compound	symmetry	case	theory	remark	result
Al3Cu2NiY3	P-62m, #189	(10-10) surface plane, slab thickness = 18.0 Å	DFT (PBEsol)	-	density of states within about 0.2 eV of the Fermi level 0.851 states/eV per atom
TiPo	P6_3/mmc, #194	-	r2SCAN+SOC	doubtful: the average over energy may be far from the value at the Fermi level itself, and can even change the other way	density of states within about 0.2 eV of the Fermi level 0.687 states/eV per atom
ScZnIn	P-62m	-	r2SCAN+SOC	-	density of states within about 0.2 eV of the Fermi level 0.647 states/eV per atom
Sr2Cd2SiGe	P4mm	-	optPBE-vdW	-	density of states within about 0.2 eV of the Fermi level 0.215 states/eV per atom
Nb2Si	I4/mcm, #140	-	r2SCAN meta-GGA	-	density of states within about 0.2 eV of the Fermi level 0.638 states/eV per atom; shear modulus (Hill average) 103.5 GPa; Young's modulus (Hill average) 265.2 GPa; elastic constant C11 315.2 GPa; elastic constant C12 138.1 GPa; elastic constant C13 152.5 GPa
FeCo2Ga3	P4/mmm	+3% biaxial strain in the (001) plane	DFT (PBEsol)	-	density of states within about 0.2 eV of the Fermi level 0.726 states/eV per atom; spin polarisation near the Fermi level -26.44 %; largest spin moment on one atom 0.230 μB; mean in-plane stress, positive in tension 8.351 GPa
MoNiRu	P-6m2	-	r2SCAN meta-GGA	-	density of states within about 0.2 eV of the Fermi level 1.457 states/eV per atom; mean Fermi velocity 2.904 10⁵ m/s
MoVB2	Amm2, #38	-	DFT (PBEsol)	-	density of states within about 0.2 eV of the Fermi level 0.454 states/eV per atom; mean Fermi velocity 4.519 10⁵ m/s
Al4MgSr	P6/mmm, #191	(10-10) surface plane, slab thickness = 16.1 Å	r2SCAN+SOC	-	density of states within about 0.2 eV of the Fermi level 0.573 states/eV per atom
Al3N2As	I-4m2, #119	-	DFT-LDA	-	density of states within about 0.2 eV of the Fermi level 0.121 states/eV per atom
Ag7Zn3	C2/m	-	SOGGA11	-	density of states within about 0.2 eV of the Fermi level 0.249 states/eV per atom
ordered Zr2In0.5Ga0.5C	R-3m, #166	-	DFT (PBEsol)	-	density of states within about 0.2 eV of the Fermi level 0.335 states/eV per atom; shear modulus (Hill average) 81.00 GPa; Young's modulus (Hill average) 201.4 GPa; elastic constant C11 276.8 GPa; elastic constant C12 65.00 GPa; elastic constant C13 69.70 GPa
MgHf2S4	C2/m	(001) surface, 11.0 Å film	BLYP	doubtful	density of states within about 0.2 eV of the Fermi level 0.438 states/eV per atom
BaAu	Pnma	(100) surface, 16.5 Å film	rMS-RPBEl	-	density of states within about 0.2 eV of the Fermi level 0.719 states/eV per atom
InY2O	R-3m, #166	-	LAK	-	density of states within about 0.2 eV of the Fermi level 0.386 states/eV per atom; mean Fermi velocity 4.907 10⁵ m/s
Sn2Ir	Fm-3m, #225	-	LAK	-	density of states within about 0.2 eV of the Fermi level 0.377 states/eV per atom; mean Fermi velocity 8.522 10⁵ m/s